Simulation summary

compound & symmetry & case & method & result \\
\hline
Ni$_{4}$PdPt$_{4}$ & I4/mmm, tetragonal & - & r²SCAN & energy above hull 56 meV/atom; cohesive energy 5.11 eV/atom; states at Fermi level 0.76 per eV per atom; unenhanced Sommerfeld coefficient 16.11 mJ/(mol K²); density 15.35 g/cm³; formation energy with spin-orbit coupling -0.057 eV/atom \\
PrMo$_{2}$Si$_{2}$C & P4/mmm, tetragonal & biaxially strained by -2.25% in the (001) plane & PBEsol+DMFT & electronic heat capacity coefficient γ 8.634 mJ/(mol K²) \\